Simulation summary

## IrFe2 in I4/mmm
r2SCAN meta-GGA results
total magnetic moment: 6.94 μB per formula unit

## Nb2Co7Pt11 in P4/mmm
r2SCAN meta-GGA results
total magnetic moment: 0.00 μB per formula unit

## C16H20Mo6N6NiO22 in P-1
r²SCAN+rVV10 results
total magnetic moment: 2.00 μB per formula unit

## Cu3BaPSe5 in P1
r2SCAN meta-GGA results
total magnetic moment: 0.00 μB per formula unit

## IrRh2Sc3 in P-3m1
r2SCAN meta-GGA results
total magnetic moment: 0.00 μB per formula unit

## PdCo in R-3m
DFT (PBE) results
total magnetic moment: 2.21 μB per formula unit

## Zn3BeSe4 in P-43m
r2SCAN meta-GGA results
total magnetic moment: 0.00 μB per formula unit

## FeCo2Pt5Ni2 in P4/mmm
DFT (PBEsol) results
remark: another spin order may be lower
total magnetic moment: 9.75 μB per formula unit

## Li7Na2Sb3 in P-3m1
optB86b-vdW results
total magnetic moment: 0.00 μB per formula unit

## InAgEu2As2H2 in P-4m2
r2SCAN meta-GGA results
total magnetic moment: 14.0 μB per formula unit

## MgGdSc2Pt2 in C2/m
HSE12s results
remark: another spin order may be lower
total magnetic moment: 7.55 μB per formula unit

## pyrochlore Lu2Ge2O7 in Fd-3m
HSE06 hybrid DFT results
total magnetic moment: 0.00 μB per formula unit

## Mn2SeTe in P-6m2
rev-vdW-DF2 results
total magnetic moment: 0.00 μB per formula unit

## α-trimanganese tetraoxide
r²SCAN0 results
remark: in its own antiferromagnetic order
total magnetic moment: 0.00 μB per formula unit

## FeMnBiSrO6 in R3
r2SCAN meta-GGA results
total magnetic moment: 0.00 μB per formula unit

## Be3Pd2Ni in P4/mmm
r2SCAN meta-GGA results
total magnetic moment: 0.00 μB per formula unit

## gahnite (zinc aluminate)
HSE06 hybrid DFT results
total magnetic moment: 0.00 μB per formula unit

## Cu2Mn in Pnma
DFT-LDA results
total magnetic moment: 0.00 μB per formula unit

## Rh8MgNa15F48 in P312
r2SCAN meta-GGA results
remark: the magnetic order is undecided
total magnetic moment: 5.00 μB per formula unit

## Ca2HfTiO6 in P21/c
r2SCAN meta-GGA results
total magnetic moment: 0.00 μB per formula unit

## InBe2LiSe4 in I-4
HSE06 hybrid DFT results
total magnetic moment: 0.00 μB per formula unit

## YKSe2 in R-3m
r²SCAN+rVV10 results
total magnetic moment: 0.00 μB per formula unit

## Nb5Bi3Pb6Se19 in Amm2
r²SCAN+rVV10 results
total magnetic moment: 0.00 μB per formula unit

## Pd6Ca2B in Fm-3m
DFT (PBEsol) results
total magnetic moment: 0.00 μB per formula unit